β-Al0.5In0.5GaO3/β-(In0.25Ga0.75)2O3 interface grown on β-(In0.25Ga0.75)2O3(010) / a dielectric-dependent hybrid + SOC / conduction band discontinuity ΔE_c (positive if higher in the second layer) -0.371 eV / theoretical band gap of the first layer 4.656 eV / theoretical band gap of the second layer 4.401 eV
GaP/AlAsP (87.5% P) interface grown on GaP(001) / HSE06 + SOC / conduction band discontinuity ΔE_c (positive if higher in the second layer) -0.616 eV / valence band discontinuity ΔE_v (positive if higher in the first layer) 0.472 eV / theoretical band gap of the first layer 2.22 eV / theoretical band gap of the second layer 2.07 eV